BaSrSn2Se4 [#10] by DFT-LDA → unit cell volume 231.3 Å³, number of formula units Z 1
PbSn [#221] by PET-OMat-S (machine-learned potential) → volume of the unit cell (Z = 1) 61.10 Å³
VTaO4 [#22] by GGA-PBEsol (remark: not the ground state) → unit cell volume (Z = 4) 282.4 Å³
La2ZnTiO6 [#225] by r²SCAN → volume of the conventional unit cell (Z = 4) 485.5 Å³
ZrTe2 [P-3m1] by PBE+D3(BJ) → cell volume V 85.14 Å³, number of formula units Z 1
orthorhombic MnCoSi [#62] by PET-OMat-S (machine-learned potential) → conventional cell volume 143.3 Å³, number of formula units Z 4
Ca2Fe2PbO7 [#36] by PBE+U → unit cell volume 599.0 Å³, number of formula units Z 4
SiBi4Te7 [#164] by r2SCAN+rVV10 → cell volume V (Z = 1) 398.9 Å³